Calculated properties

* Y₂InTe₄ [Fd3̄m]: r2SCAN+rVV10 electronic DOS at the Fermi energy 0.36 per eV per atom